First-principles data

Task: estimate the r2SCAN result for Ga$_2$TiO$_5$ (P2$_1$).
Answer: electronic permittivity 4.32, ionic permittivity 14.0, refractive index 2.08, birefringence 0.023, reflectance below the gap 0.123 and electronic polarisability 11.1 Å³ per formula unit

Task: estimate the HSE06 result for rhombohedral DyOF.
Answer: electronic permittivity 3.13, refractive index 1.77, birefringence 0.055, reflectance below the gap 0.077 and electronic polarisability 3.87 Å³ per formula unit